r2SCAN shifted to the HSE06 gap run on Ag4MgF6 [P4/mnc, no. 128] finished: calculated onset–gap separation (E_onset − E_gap) = 1.04 eV, absorption threshold for vertical transitions at α = 10 μm⁻¹ = 5.03 eV, coefficient of direct absorption for 589 nm light = 0.00 per μm, ideal solar conversion efficiency of a 0.5 micron thick PV cell without phonon-assisted absorption = 1.1 %
r2SCAN shifted to the HSE06 gap + spin-orbit coupling run on Li2BiSbSe4 [P2/m, no. 10] finished: calculated onset–gap separation (E_onset − E_gap) = 0.13 eV, absorption threshold for vertical transitions at α = 10 μm⁻¹ = 1.73 eV, coefficient of direct absorption for 589 nm light = 13 per μm, ideal solar conversion efficiency of a 0.5 micron thick PV cell without phonon-assisted absorption = 25.8 %
r2SCAN shifted to the HSE06 gap run on Li3Np2TiS6 [C2/m, no. 12] finished: calculated onset–gap separation (E_onset − E_gap) = 0.20 eV, absorption threshold for vertical transitions at α = 10 μm⁻¹ = 1.29 eV, ideal solar conversion efficiency of a 0.5 micron thick PV cell without phonon-assisted absorption = 26.3 %
r2SCAN shifted to the HSE06 gap run on red copper oxide [Cmcm, no. 63] finished: calculated onset–gap separation (E_onset − E_gap) = 0.51 eV, absorption threshold for vertical transitions at α = 10 μm⁻¹ = 3.30 eV, coefficient of direct absorption for 589 nm light = 0.00 per μm, ideal solar conversion efficiency of a 0.5 micron thick PV cell without phonon-assisted absorption = 10.0 %
r2SCAN+rVV10 shifted to the HSE06 gap run on CuS6Br2 [P-1, no. 2] finished: calculated onset–gap separation (E_onset − E_gap) = 0.05 eV, absorption threshold for vertical transitions at α = 10 μm⁻¹ = 1.77 eV, coefficient of direct absorption for 589 nm light = 2.8 per μm, ideal solar conversion efficiency of a 0.5 micron thick PV cell without phonon-assisted absorption = 28.9 %
r2SCAN+U shifted to the HSE06 gap run on Ti2V2O7 [P1, no. 1] finished: calculated onset–gap separation (E_onset − E_gap) = 0.19 eV, absorption threshold for vertical transitions at α = 10 μm⁻¹ = 2.30 eV, coefficient of direct absorption for 589 nm light = 0.00 per μm, ideal solar conversion efficiency of a 0.5 micron thick PV cell without phonon-assisted absorption = 15.9 %
r2SCAN+rVV10 shifted to the HSE06 gap run on RbGdBeTe3 [Cmcm, no. 63] finished: calculated onset–gap separation (E_onset − E_gap) = 0.18 eV, absorption threshold for vertical transitions at α = 10 μm⁻¹ = 2.64 eV, coefficient of direct absorption for 589 nm light = 0.00 per μm, ideal solar conversion efficiency of a 0.5 micron thick PV cell without phonon-assisted absorption = 17.4 %
r2SCAN+rVV10 shifted to the HSE06 gap run on Tl2Sc2PaS6 [C2/m, no. 12] finished: calculated onset–gap separation (E_onset − E_gap) = 0.02 eV, absorption threshold for vertical transitions at α = 10 μm⁻¹ = 1.81 eV, coefficient of direct absorption for 589 nm light = 2.2 per μm, ideal solar conversion efficiency of a 0.5 micron thick PV cell without phonon-assisted absorption = 26.2 %
r2SCAN shifted to the HSE06 gap run on plumbic oxide [C2/m, no. 12] finished: calculated onset–gap separation (E_onset − E_gap) = 0.39 eV, absorption threshold for vertical transitions at α = 10 μm⁻¹ = 2.39 eV, coefficient of direct absorption for 589 nm light = 8.0 per μm, ideal solar conversion efficiency of a 0.5 micron thick PV cell without phonon-assisted absorption = 18.6 %
r2SCAN+rVV10 shifted to the HSE06 gap run on C18H12N2O2Pt [P21/c, no. 14] finished: calculated onset–gap separation (E_onset − E_gap) = 0.15 eV, absorption threshold for vertical transitions at α = 10 μm⁻¹ = 2.41 eV, coefficient of direct absorption for 589 nm light = 0.00 per μm, ideal solar conversion efficiency of a 0.5 micron thick PV cell without phonon-assisted absorption = 10.2 %
r2SCAN shifted to the HSE06 gap run on SrCu2GeS4 [C2, no. 5] finished: calculated onset–gap separation (E_onset − E_gap) = 0.80 eV, absorption threshold for vertical transitions at α = 10 μm⁻¹ = 3.18 eV, coefficient of direct absorption for 589 nm light = 0.051 per μm, ideal solar conversion efficiency of a 0.5 micron thick PV cell without phonon-assisted absorption = 7.8 %
r2SCAN+U shifted to the HSE06 gap run on CaV4O8 [Cm, no. 8] finished: calculated onset–gap separation (E_onset − E_gap) = 0.17 eV, absorption threshold for vertical transitions at α = 10 μm⁻¹ = 1.58 eV, coefficient of direct absorption for 589 nm light = 19 per μm, ideal solar conversion efficiency of a 0.5 micron thick PV cell without phonon-assisted absorption = 27.5 %
r2SCAN+rVV10 shifted to the HSE06 gap run on C12H10O4S2 [P-1, no. 2] finished: calculated onset–gap separation (E_onset − E_gap) = 0.04 eV, absorption threshold for vertical transitions at α = 10 μm⁻¹ = 2.86 eV, coefficient of direct absorption for 589 nm light = 0.00 per μm, ideal solar conversion efficiency of a 0.5 micron thick PV cell without phonon-assisted absorption = 6.1 %
r2SCAN shifted to the HSE06 gap + spin-orbit coupling run on MgZnPo2 [I-42d, no. 122] finished: calculated onset–gap separation (E_onset − E_gap) = 0.00 eV, absorption threshold for vertical transitions at α = 10 μm⁻¹ = 2.11 eV, coefficient of direct absorption for 589 nm light = 10 per μm, ideal solar conversion efficiency of a 0.5 micron thick PV cell without phonon-assisted absorption = 11.7 %
r2SCAN+U shifted to the HSE06 gap run on MnWO3 [R-3, no. 148] finished: calculated onset–gap separation (E_onset − E_gap) = 0.34 eV, absorption threshold for vertical transitions at α = 10 μm⁻¹ = 1.60 eV, coefficient of direct absorption for 589 nm light = 5.6 per μm, ideal solar conversion efficiency of a 0.5 micron thick PV cell without phonon-assisted absorption = 16.4 %
r2SCAN+rVV10 shifted to the HSE06 gap run on FrTaSiS5 [P-1, no. 2] finished: calculated onset–gap separation (E_onset − E_gap) = 0.12 eV, absorption threshold for vertical transitions at α = 10 μm⁻¹ = 1.97 eV, ideal solar conversion efficiency of a 0.5 micron thick PV cell without phonon-assisted absorption = 26.8 %